Simulation summary

Task: estimate the PBE+D3(BJ) result for hexagonal WMoSe4 [P-6m2, no. 187].
Answer: conventional cell volume (6 atoms) 118.8 Å³

Task: estimate the DFT-PBEsol result for B12SiC [R3m].
Answer: volume of the conventional unit cell (hexagonal axes, Z = 3) 333.4 Å³